Compound; Space group; Theory; Remark; Result
intermetallic Zr2Co3Ga; P63/mmc, no. 194; r²SCAN; -; "unit cell volume 176.3 Å³; number of formula units Z 2; volume per atom 14.69 Å³"
intermetallic Pd2MnSn; Fm-3m, no. 225; MS2; -; "cell volume 258.6 Å³; number of formula units Z 4; volume per atom 16.16 Å³"
CsRbCa2Bi2; P4mm; r2SCAN+SOC; -; "unit-cell volume 266.2 Å³; number of formula units Z 1"
intermetallic V2Cu; P21/m, no. 11; r²SCAN; -; cell volume V (6 atoms) 75.60 Å³
PtTiSiGe; Pmn21, no. 31; SCAN; -; "unit cell volume 124.5 Å³; number of atoms in the cell 8; volume per atom 15.57 Å³"
MnPd2Zn; Pmmm; r²SCAN; -; "cell volume 57.44 Å³; number of formula units Z 1"
zirconium titanium bismuth antimonide (Zr2Ti2BiSb); I4mm, no. 107; HSE; -; unit cell volume (Z = 2) 250.4 Å³
titanium silicide (Ti3Si); P42/n, no. 86; GGA-PBEsol; -; conventional cell volume (32 atoms) 506.9 Å³
Cs3H2F; Fmmm, no. 69; r²SCAN; -; volume of the unit cell (Z = 4) 721.8 Å³
KNaN2O6; Cc, no. 9; r2SCANh; -; "unit cell volume 542.0 Å³; number of formula units Z 4"
Ga4As3P; P-43m, no. 215; GGA-PBEsol; -; volume of the unit cell (8 atoms) 176.0 Å³
Co3Ni4; I4/mmm; r²SCAN; -; "volume of the conventional unit cell 148.3 Å³; number of atoms in the cell 14; volume per atom 10.59 Å³"
SnGeSSe; P3m1, no. 156; revTPSS; -; "volume of the unit cell 95.71 Å³; number of formula units Z 1"
titanium mercury nitride (Ti2HgN); P63/mmc, no. 194; r²SCAN; -; "unit cell volume (Z = 2) 113.2 Å³; volume per atom 14.15 Å³"
Ca3Zn6As3Bi2P; P31m, no. 157; GGA-PBE; -; cell volume (15 atoms) 348.9 Å³
strontium nickel zinc germanide (SrNiZnGe2); I4mm, no. 107; BLYP; -; unit-cell volume (Z = 2) 209.5 Å³
BeGe2P2; P-3m1, no. 164; r2SCAN+rVV10; -; "unit-cell volume 185.3 Å³; number of atoms in the cell 10"
Sr3Ga3Ge2TaO14; P321; GGA-PBEsol; -; "cell volume 309.9 Å³; number of atoms in the cell 23"
Pt4Ge3Sb2Te3; P-1, no. 2; r2SCAN+rVV10; -; "cell volume (24 atoms) 517.4 Å³; volume per atom 21.56 Å³"
CSi7; R3; PET-OMAD-S (machine-learned potential); -; "cell volume (hexagonal axes) 371.3 Å³; number of formula units Z 3; volume per atom 15.47 Å³"
strontium ruthenium oxide (SrRu2O6); P-31m, no. 162; r²SCAN; -; cell volume (9 atoms) 123.8 Å³
strontium hafnate (SrHfO3); Cmcm, no. 63; GGA-PBEsol; doubtful: two programs disagree under PBEsol; unit cell volume (Z = 4) 414.7 Å³
Co2Ti3GeC3; P4/mmm, no. 123; r²SCAN; -; "conventional cell volume 97.02 Å³; number of formula units Z 1; volume per atom 10.78 Å³"
B2Al4P3As3; P3m1, no. 156; r²SCAN; -; "cell volume 224.8 Å³; number of atoms in the cell 12; volume per atom 18.73 Å³"